1. CaLaCrTaO6 (Pc): r²SCAN+U principal EFG component Vzz at the Ta site -13.5 ×10²¹ V/m², Ta quadrupolar asymmetry parameter ηQ 0.71, absolute value of the nuclear quadrupole coupling constant of tantalum 1039 MHz, highest nuclear quadrupole resonance frequency of tantalum 211 MHz
2. trigonal Rb3Be2PaO6 (P-3m1): r2SCAN principal EFG component Vzz at the Be site 1.37 ×10²¹ V/m², Be quadrupolar asymmetry parameter ηQ 0.00, absolute value of the nuclear quadrupole coupling constant of beryllium 1.75 MHz, highest nuclear quadrupole resonance frequency of beryllium 0.874 MHz, principal EFG component Vzz at the Pa site -6.12 ×10²¹ V/m², Pa quadrupolar asymmetry parameter ηQ 0.00
3. tetragonal Y2CoRh (P4/mmm): r2SCAN principal EFG component Vzz at the Rh site -1.46 ×10²¹ V/m², Rh quadrupolar asymmetry parameter ηQ 0.00
4. orthorhombic InF3 (indium(III) fluoride) (Pnma): r2SCAN principal EFG component Vzz at the In site -8.39 ×10²¹ V/m², In quadrupolar asymmetry parameter ηQ 0.59, absolute value of the nuclear quadrupole coupling constant of indium 157 MHz, highest nuclear quadrupole resonance frequency of indium 25.4 MHz
5. triclinic Rb4PdP2Se8 (P-1): r²SCAN+rVV10 principal EFG component Vzz at the P site -2.10 ×10²¹ V/m², P quadrupolar asymmetry parameter ηQ 0.90
6. trigonal CsKNpCl6 (P-31c): r²SCAN+U principal EFG component Vzz at the Cs site 3.57 ×10²¹ V/m², Cs quadrupolar asymmetry parameter ηQ 0.00, absolute value of the nuclear quadrupole coupling constant of cesium 0.296 MHz, highest nuclear quadrupole resonance frequency of cesium 0.063 MHz, principal EFG component Vzz at the K site 1.47 ×10²¹ V/m², K quadrupolar asymmetry parameter ηQ 0.00
7. La2Ir3PtSi4 (P-4m2): r2SCAN principal EFG component Vzz at the La site 7.21 ×10²¹ V/m², La quadrupolar asymmetry parameter ηQ 0.17, absolute value of the nuclear quadrupole coupling constant of lanthanum 35.9 MHz, highest nuclear quadrupole resonance frequency of lanthanum 7.67 MHz
8. rhombohedral Sr2Pt6GaB (R-3m): r2SCAN principal EFG component Vzz at the Sr site 1.52 ×10²¹ V/m², Sr quadrupolar asymmetry parameter ηQ 0.00, absolute value of the nuclear quadrupole coupling constant of strontium 11.2 MHz, highest nuclear quadrupole resonance frequency of strontium 1.87 MHz, principal EFG component Vzz at the Ga site -11.8 ×10²¹ V/m², Ga quadrupolar asymmetry parameter ηQ 0.00
9. hexagonal MgRhZn6 (P6/mmm): r2SCAN principal EFG component Vzz at the Zn site 6.05 ×10²¹ V/m², Zn quadrupolar asymmetry parameter ηQ 0.27, absolute value of the nuclear quadrupole coupling constant of zinc 17.9 MHz, highest nuclear quadrupole resonance frequency of zinc 5.28 MHz
10. rhombohedral Tl4CaBr6 (R-3c): r²SCAN+rVV10 principal EFG component Vzz at the Ca site -0.018 ×10²¹ V/m², Ca quadrupolar asymmetry parameter ηQ 0.00, absolute value of the nuclear quadrupole coupling constant of calcium 0.018 MHz, highest nuclear quadrupole resonance frequency of calcium 0.004 MHz, principal EFG component Vzz at the Br site 2.65 ×10²¹ V/m², Br quadrupolar asymmetry parameter ηQ 0.89
11. orthorhombic Fr2CuTaS4 (Fddd): r²SCAN+rVV10 principal EFG component Vzz at the Ta site -13.2 ×10²¹ V/m², Ta quadrupolar asymmetry parameter ηQ 0.46, absolute value of the nuclear quadrupole coupling constant of tantalum 1015 MHz, highest nuclear quadrupole resonance frequency of tantalum 213 MHz, principal EFG component Vzz at the S site 3.92 ×10²¹ V/m², S quadrupolar asymmetry parameter ηQ 0.37
12. orthorhombic LiYPaSe4 (Imma): r²SCAN+rVV10 principal EFG component Vzz at the Li site -0.031 ×10²¹ V/m², Li quadrupolar asymmetry parameter ηQ 0.60, absolute value of the nuclear quadrupole coupling constant of lithium 0.030 MHz, highest nuclear quadrupole resonance frequency of lithium 0.016 MHz, principal EFG component Vzz at the Y site 1.22 ×10²¹ V/m², Y quadrupolar asymmetry parameter ηQ 0.01
13. beta-manganese monoboride: r2SCAN principal EFG component Vzz at the Mn site 0.98 ×10²¹ V/m², Mn quadrupolar asymmetry parameter ηQ 0.29, absolute value of the nuclear quadrupole coupling constant of manganese 7.85 MHz, highest nuclear quadrupole resonance frequency of manganese 2.32 MHz, principal EFG component Vzz at the B site -0.15 ×10²¹ V/m², B quadrupolar asymmetry parameter ηQ 0.93
14. Sc4Rh3Ir (I4/mmm): r2SCAN principal EFG component Vzz at the Sc site -0.49 ×10²¹ V/m², Sc quadrupolar asymmetry parameter ηQ 0.97, absolute value of the nuclear quadrupole coupling constant of scandium 2.59 MHz, highest nuclear quadrupole resonance frequency of scandium 0.499 MHz
15. monoclinic SrGeO3 (strontium germanate) (P21/c): r2SCAN principal EFG component Vzz at the Sr site 5.19 ×10²¹ V/m², Sr quadrupolar asymmetry parameter ηQ 0.80, absolute value of the nuclear quadrupole coupling constant of strontium 38.3 MHz, highest nuclear quadrupole resonance frequency of strontium 6.04 MHz, principal EFG component Vzz at the Ge site 15.5 ×10²¹ V/m², Ge quadrupolar asymmetry parameter ηQ 0.76
16. monoclinic Sr2ScPaO6 (P21/c): r2SCAN principal EFG component Vzz at the Sr site -5.00 ×10²¹ V/m², Sr quadrupolar asymmetry parameter ηQ 0.24, absolute value of the nuclear quadrupole coupling constant of strontium 36.8 MHz, highest nuclear quadrupole resonance frequency of strontium 6.11 MHz, principal EFG component Vzz at the Sc site 0.57 ×10²¹ V/m², Sc quadrupolar asymmetry parameter ηQ 0.38
17. hexagonal ScPtIn (P-62m): r2SCAN principal EFG component Vzz at the Sc site 1.69 ×10²¹ V/m², Sc quadrupolar asymmetry parameter ηQ 0.21, absolute value of the nuclear quadrupole coupling constant of scandium 9.00 MHz, highest nuclear quadrupole resonance frequency of scandium 1.92 MHz, principal EFG component Vzz at the In site 7.86 ×10²¹ V/m², In quadrupolar asymmetry parameter ηQ 0.32
18. tetragonal TaCo4Al5 (P4/mmm): r2SCAN principal EFG component Vzz at the Ta site 16.8 ×10²¹ V/m², Ta quadrupolar asymmetry parameter ηQ 0.04, absolute value of the nuclear quadrupole coupling constant of tantalum 1285 MHz, highest nuclear quadrupole resonance frequency of tantalum 275 MHz
19. tetragonal HfF4 (hafnium(IV) fluoride) (P42/m): r2SCAN principal EFG component Vzz at the Hf site -9.79 ×10²¹ V/m², Hf quadrupolar asymmetry parameter ηQ 0.83, absolute value of the nuclear quadrupole coupling constant of hafnium 798 MHz, highest nuclear quadrupole resonance frequency of hafnium 158 MHz
20. orthorhombic CaAgSi (Imm2): r2SCAN principal EFG component Vzz at the Ag site 17.8 ×10²¹ V/m², Ag quadrupolar asymmetry parameter ηQ 0.12, principal EFG component Vzz at the Si site 3.00 ×10²¹ V/m², Si quadrupolar asymmetry parameter ηQ 0.03
21. YAlSi (P-6m2): r2SCAN principal EFG component Vzz at the Y site 0.85 ×10²¹ V/m², Y quadrupolar asymmetry parameter ηQ 0.00, principal EFG component Vzz at the Al site 0.18 ×10²¹ V/m², Al quadrupolar asymmetry parameter ηQ 0.00, absolute value of the nuclear quadrupole coupling constant of aluminum 0.639 MHz, highest nuclear quadrupole resonance frequency of aluminum 0.192 MHz
22. tetragonal Ti2MnSi2 (P4/mbm): r2SCAN principal EFG component Vzz at the Ti site -1.17 ×10²¹ V/m², Ti quadrupolar asymmetry parameter ηQ 0.48, absolute value of the nuclear quadrupole coupling constant of titanium 7.00 MHz, highest nuclear quadrupole resonance frequency of titanium 1.46 MHz, principal EFG component Vzz at the Mn site 0.30 ×10²¹ V/m², Mn quadrupolar asymmetry parameter ηQ 0.00
23. hexagonal Sc3RhGa5 (P-62m): r2SCAN principal EFG component Vzz at the Sc site 1.55 ×10²¹ V/m², Sc quadrupolar asymmetry parameter ηQ 0.79, absolute value of the nuclear quadrupole coupling constant of scandium 8.23 MHz, highest nuclear quadrupole resonance frequency of scandium 1.65 MHz, principal EFG component Vzz at the Rh site -0.64 ×10²¹ V/m², Rh quadrupolar asymmetry parameter ηQ 0.00
24. orthorhombic AgP2O6 (Cmcm): r2SCAN principal EFG component Vzz at the Ag site -9.46 ×10²¹ V/m², Ag quadrupolar asymmetry parameter ηQ 0.24, principal EFG component Vzz at the P site -6.99 ×10²¹ V/m², P quadrupolar asymmetry parameter ηQ 0.27
25. orthorhombic YMgTiS4 (Imma): r2SCAN principal EFG component Vzz at the Y site 2.12 ×10²¹ V/m², Y quadrupolar asymmetry parameter ηQ 0.65, principal EFG component Vzz at the Mg site 0.46 ×10²¹ V/m², Mg quadrupolar asymmetry parameter ηQ 0.56, absolute value of the nuclear quadrupole coupling constant of magnesium 2.22 MHz, highest nuclear quadrupole resonance frequency of magnesium 0.630 MHz
26. CuAgIn (Ima2): r2SCAN principal EFG component Vzz at the Cu site -3.02 ×10²¹ V/m², Cu quadrupolar asymmetry parameter ηQ 0.87, absolute value of the nuclear quadrupole coupling constant of copper 16.1 MHz, highest nuclear quadrupole resonance frequency of copper 8.99 MHz, principal EFG component Vzz at the Ag site 4.90 ×10²¹ V/m², Ag quadrupolar asymmetry parameter ηQ 0.99
27. In5Se (C2/m): r2SCAN principal EFG component Vzz at the Se site -7.19 ×10²¹ V/m², Se quadrupolar asymmetry parameter ηQ 0.45
28. orthorhombic Y2Si (Pnma): r2SCAN principal EFG component Vzz at the Si site 1.72 ×10²¹ V/m², Si quadrupolar asymmetry parameter ηQ 0.74
29. monoclinic Li2Ba2CeS5 (C2/m): r2SCAN principal EFG component Vzz at the Li site 0.097 ×10²¹ V/m², Li quadrupolar asymmetry parameter ηQ 0.61, absolute value of the nuclear quadrupole coupling constant of lithium 0.093 MHz, highest nuclear quadrupole resonance frequency of lithium 0.050 MHz, principal EFG component Vzz at the Ba site 7.60 ×10²¹ V/m², Ba quadrupolar asymmetry parameter ηQ 0.48
30. tetragonal BiSc2O2 (I4/mmm): r2SCAN principal EFG component Vzz at the Bi site -73.2 ×10²¹ V/m², Bi quadrupolar asymmetry parameter ηQ 0.00, absolute value of the nuclear quadrupole coupling constant of bismuth 747 MHz, highest nuclear quadrupole resonance frequency of bismuth 125 MHz, principal EFG component Vzz at the Sc site 3.60 ×10²¹ V/m², Sc quadrupolar asymmetry parameter ηQ 0.00
31. SrAg9Sn2 (R-3m): r2SCAN principal EFG component Vzz at the Sr site 2.01 ×10²¹ V/m², Sr quadrupolar asymmetry parameter ηQ 0.00, absolute value of the nuclear quadrupole coupling constant of strontium 14.8 MHz, highest nuclear quadrupole resonance frequency of strontium 2.47 MHz, principal EFG component Vzz at the Sn site -6.55 ×10²¹ V/m², Sn quadrupolar asymmetry parameter ηQ 0.00
32. monoclinic Rb6I2BrCl2 (C2/m): r²SCAN+rVV10 principal EFG component Vzz at the I site 2.40 ×10²¹ V/m², I quadrupolar asymmetry parameter ηQ 0.44, absolute value of the nuclear quadrupole coupling constant of iodine 40.0 MHz, highest nuclear quadrupole resonance frequency of iodine 11.6 MHz, principal EFG component Vzz at the Br site -2.04 ×10²¹ V/m², Br quadrupolar asymmetry parameter ηQ 0.78